Simulation summary

Within r²SCAN, hexagonal Dy3WO6(BO3) in P63 is found to have a vibrational entropy at 50 K of 21 J/(mol K), a vibrational entropy at 100 K of 74 J/(mol K), a vibrational entropy at 200 K of 182 J/(mol K), a vibrational entropy at 298 K of 272 J/(mol K), a vibrational entropy at 600 K of 472 J/(mol K) and a vibrational entropy at 1000 K of 638 J/(mol K).
Within r²SCAN, CaAgInF6 in P42nm is found to have a vibrational entropy at 50 K of 37.8 J/(mol K), a vibrational entropy at 100 K of 96.3 J/(mol K), a vibrational entropy at 200 K of 198.0 J/(mol K), a vibrational entropy at 298 K of 272.7 J/(mol K), a vibrational entropy at 600 K of 419.4 J/(mol K) and a vibrational entropy at 1000 K of 531.0 J/(mol K).
orthorhombic BaAg2SiS4 in I222 was studied in r²SCAN, where its vibrational entropy at 50 K equals 54.4 J/(mol K), its vibrational entropy at 100 K equals 121.6 J/(mol K), its vibrational entropy at 200 K equals 220.0 J/(mol K), its vibrational entropy at 298 K equals 288.8 J/(mol K), its vibrational entropy at 600 K equals 420.8 J/(mol K) and its vibrational entropy at 1000 K equals 520.8 J/(mol K).
Bi3ScS6 in R-3 was studied in r2SCAN+rVV10, where its vibrational entropy at 50 K equals 58 J/(mol K), its vibrational entropy at 100 K equals 142 J/(mol K), its vibrational entropy at 200 K equals 274 J/(mol K), its vibrational entropy at 298 K equals 364 J/(mol K), its vibrational entropy at 600 K equals 532 J/(mol K) and its vibrational entropy at 1000 K equals 658 J/(mol K).
triclinic copper(II) arsenate (Cu3(AsO4)2) in P-1 was studied in r²SCAN, where its vibrational entropy at 50 K equals 20 J/(mol K), its vibrational entropy at 100 K equals 69 J/(mol K), its vibrational entropy at 200 K equals 172 J/(mol K), its vibrational entropy at 298 K equals 257 J/(mol K), its vibrational entropy at 600 K equals 447 J/(mol K) and its vibrational entropy at 1000 K equals 603 J/(mol K).
Within r2SCAN+rVV10, rhombohedral K3CuS2 in R-3c is found to have a vibrational entropy at 50 K of 32.4 J/(mol K), a vibrational entropy at 100 K of 91.2 J/(mol K), a vibrational entropy at 200 K of 175.2 J/(mol K), a vibrational entropy at 298 K of 230.4 J/(mol K), a vibrational entropy at 600 K of 331.8 J/(mol K) and a vibrational entropy at 1000 K of 407.4 J/(mol K).
orthorhombic EuMgH4 in Cmc21 was studied in r²SCAN, where its vibrational entropy at 50 K equals 12.0 J/(mol K), its vibrational entropy at 100 K equals 30.0 J/(mol K), its vibrational entropy at 200 K equals 60.6 J/(mol K), its vibrational entropy at 298 K equals 85.8 J/(mol K), its vibrational entropy at 600 K equals 153.6 J/(mol K) and its vibrational entropy at 1000 K equals 217.8 J/(mol K).
Within r²SCAN, Sc6NiTe2 in P-62m is found to have a vibrational entropy at 50 K of 32.4 J/(mol K), a vibrational entropy at 100 K of 108.0 J/(mol K), a vibrational entropy at 200 K of 232.2 J/(mol K), a vibrational entropy at 298 K of 315.0 J/(mol K), a vibrational entropy at 600 K of 468.0 J/(mol K) and a vibrational entropy at 1000 K of 581.4 J/(mol K).
Within r2SCAN+rVV10, trigonal InGeTe3 in P-31m is found to have a vibrational entropy at 50 K of 43.0 J/(mol K), a vibrational entropy at 100 K of 99.5 J/(mol K), a vibrational entropy at 200 K of 174.5 J/(mol K), a vibrational entropy at 298 K of 221.5 J/(mol K), a vibrational entropy at 600 K of 307.5 J/(mol K) and a vibrational entropy at 1000 K of 371.0 J/(mol K).
Within r2SCAN+U, trigonal ScWMoO6 in P-31c is found to have a vibrational entropy at 50 K of 7.2 J/(mol K), a vibrational entropy at 100 K of 32.4 J/(mol K), a vibrational entropy at 200 K of 95.4 J/(mol K), a vibrational entropy at 298 K of 154.8 J/(mol K), a vibrational entropy at 600 K of 287.1 J/(mol K) and a vibrational entropy at 1000 K of 396.0 J/(mol K).
Within r2SCAN+rVV10, tetradymite-type Sb2Te2Se in R-3m is found to have a vibrational entropy at 50 K of 44.5 J/(mol K), a vibrational entropy at 100 K of 106.5 J/(mol K), a vibrational entropy at 200 K of 185.5 J/(mol K), a vibrational entropy at 298 K of 233.5 J/(mol K), a vibrational entropy at 600 K of 320.0 J/(mol K) and a vibrational entropy at 1000 K of 383.5 J/(mol K).
Within r²SCAN, colquiriite-type LiSAF (LiSrAlF6) is found to have a vibrational entropy at 50 K of 17.1 J/(mol K), a vibrational entropy at 100 K of 54.9 J/(mol K), a vibrational entropy at 200 K of 133.2 J/(mol K), a vibrational entropy at 298 K of 199.8 J/(mol K), a vibrational entropy at 600 K of 339.3 J/(mol K) and a vibrational entropy at 1000 K of 449.1 J/(mol K).
Within r2SCAN+rVV10, tetragonal Cu4ZrTe4 in I-42m is found to have a vibrational entropy at 50 K of 53.1 J/(mol K), a vibrational entropy at 100 K of 144.9 J/(mol K), a vibrational entropy at 200 K of 276.3 J/(mol K), a vibrational entropy at 298 K of 360.9 J/(mol K), a vibrational entropy at 600 K of 514.8 J/(mol K) and a vibrational entropy at 1000 K of 629.1 J/(mol K).
Within r²SCAN, SnNb2O6 in C2/c is found to have a vibrational entropy at 50 K of 13.5 J/(mol K), a vibrational entropy at 100 K of 48.6 J/(mol K), a vibrational entropy at 200 K of 123.3 J/(mol K), a vibrational entropy at 298 K of 186.3 J/(mol K), a vibrational entropy at 600 K of 322.2 J/(mol K) and a vibrational entropy at 1000 K of 431.1 J/(mol K).
MgRhF6 in P312 was studied in r²SCAN, where its vibrational entropy at 50 K equals 10.4 J/(mol K), its vibrational entropy at 100 K equals 40.8 J/(mol K), its vibrational entropy at 200 K equals 111.2 J/(mol K), its vibrational entropy at 298 K equals 171.2 J/(mol K), its vibrational entropy at 600 K equals 295.2 J/(mol K) and its vibrational entropy at 1000 K equals 393.6 J/(mol K).
Within r2SCAN+rVV10, Cu2SO4 in Fddd is found to have a vibrational entropy at 50 K of 21.0 J/(mol K), a vibrational entropy at 100 K of 58.1 J/(mol K), a vibrational entropy at 200 K of 116.2 J/(mol K), a vibrational entropy at 298 K of 160.3 J/(mol K), a vibrational entropy at 600 K of 257.6 J/(mol K) and a vibrational entropy at 1000 K of 339.5 J/(mol K). When it is measured, the standard entropy is 43.6 cal/(mol K) (298 K).